NdYB$_{2}$N$_{4}$ [R32]
functional: r²SCAN
conventional cell volume (hexagonal axes): 843.8 Å³
number of formula units Z: 9

Fe$_{2}$PtB$_{2}$ [P4/mbm]
functional: PBEsol
unit-cell volume: 95.37 Å³
number of formula units Z: 2
volume per atom: 9.537 Å³

1T-ZrTe$_{2}$
functional: r2SCAN+rVV10
volume of the conventional unit cell (3 atoms): 92.73 Å³
volume per atom: 30.91 Å³

BaSrCa4P2As2 [I4mm]
functional: r²SCAN
cell volume: 708.6 Å³
number of formula units Z: 2